{"compound": "BaMgFeH₆", "space_group": "F-43m, no. 216", "method": "DFT (PBEsol)", "conventional cell volume [Å³]": 378.1, "number of atoms in the cell": 36}
{"compound": "MgBe₂P₂", "space_group": "P-3m1, no. 164", "method": "vdW-DF2", "conventional cell volume (5 atoms) [Å³]": 74.17, "volume per atom [Å³]": 14.83}